Simulation summary

BeCd3Te4 in I-42m
functional: PET-OMAD-S (machine-learned potential)
unit-cell volume (16 atoms): 490.6 Å³

BiCu3Co4O12 in Im-3
functional: r2SCAN+U
conventional cell volume: 363.6 Å³
number of atoms in the cell: 40
volume per atom: 9.090 Å³

Ca5Fe4NO13 in Pm
functional: PBE+U
cell volume V (Z = 1): 286.8 Å³

ordered K₀.₄Na₀.₆Br in I4/mmm
functional: r2SCAN
unit cell volume: 611.9 Å³
number of atoms in the cell: 20

Ag2ZnPbS4 in I-4
functional: r2SCAN
unit cell volume (16 atoms): 379.5 Å³
volume per atom: 23.72 Å³

Rb₂CdF₂Cl₂ in I4/mmm
functional: vdW-DF3-opt2
cell volume V (Z = 2): 328.6 Å³

PtZn in P6₃/mmc
functional: LDA
volume of the unit cell (Z = 2): 63.22 Å³
volume per atom: 15.81 Å³

SbSi₃Te₆ in P2₁/m
functional: r2SCAN+rVV10
cell volume V: 570.0 Å³
number of atoms in the cell: 20

ScVCo₂Sb₂ in Pmn2₁
functional: r2SCAN
unit cell volume: 205.2 Å³
number of formula units Z: 2
volume per atom: 17.10 Å³

cubic perovskite CaSnO₃
functional: PBE
unit-cell volume (5 atoms): 66.79 Å³

Ga₅Ge in Cmmm
functional: PET-MAD-S 1.6 (machine-learned potential)
unit-cell volume (Z = 2): 216.0 Å³
volume per atom: 18.00 Å³

CsPb₂AlCl₈ in P-1
functional: r2SCAN+rVV10
conventional cell volume (12 atoms): 342.8 Å³

Pt₅Ge₂ in C2/c
functional: r2SCAN
unit-cell volume: 453.9 Å³
number of atoms in the cell: 28

BaPbBr3Cl in Pmc21
functional: r2SCAN
volume of the unit cell (Z = 2): 379.0 Å³

AuMnS2 in P2/c
functional: PBEsol
unit cell volume: 130.7 Å³
number of atoms in the cell: 8

Mo₃S₂Te₄ in P3m1
functional: optPBE-vdW
conventional cell volume (Z = 1): 220.7 Å³

W2NbCN2 in Pm
functional: PBE
unit cell volume (Z = 1): 67.81 Å³

LiLa₂N₄(N₃) in P-1
functional: PBE
conventional cell volume: 154.7 Å³
number of atoms in the cell: 10
volume per atom: 15.47 Å³

SrTe₃ in Pm-3n
functional: r2SCAN+rVV10
cell volume (8 atoms): 244.9 Å³

HgTa₂S₄ in R32
functional: r2SCAN+rVV10
unit cell volume (hexagonal axes): 3081 Å³
number of atoms in the cell: 147

Li₂CdSiTe₄ in P1
functional: PBEsol
unit-cell volume (Z = 2): 469.3 Å³

HfNbMo₃ in R3m
functional: vdW-DF-cx
volume of the unit cell (hexagonal axes, Z = 3): 250.5 Å³

Zn₂GaMg in Pmma
functional: r2SCAN
cell volume V: 131.1 Å³
number of atoms in the cell: 8

AuIn in I4₁/amd
functional: PET-OMAD-S (machine-learned potential)
unit-cell volume (Z = 4): 157.8 Å³

BaCaGa in I4mm
functional: PET-OMAD-S (machine-learned potential)
volume of the conventional unit cell: 204.8 Å³
number of formula units Z: 2
volume per atom: 34.13 Å³

Fe₂Pt₃Ni₃ in C2/m
functional: PBE
conventional cell volume (16 atoms): 210.4 Å³
volume per atom: 13.15 Å³

TiSn₂NbSe₈ in P3m1
functional: r2SCAN+D3(BJ)
unit cell volume (Z = 1): 289.8 Å³
volume per atom: 24.15 Å³

BaAgBr₆ in R-3m
functional: r2SCAN
unit cell volume (hexagonal axes, 24 atoms): 759.2 Å³

Si₂GeN₄ in P2₁/m
functional: PBE
unit cell volume (Z = 2): 158.1 Å³

MoAsTe₂ in P-3m1
functional: rev-vdW-DF2
cell volume (8 atoms): 203.1 Å³

Mg3ScN3 in P63/mmc
functional: r2SCAN
unit cell volume (Z = 2): 169.3 Å³

C5N4 in R3c
functional: r2SCAN+rVV10
cell volume V (hexagonal axes): 744.7 Å³
number of formula units Z: 6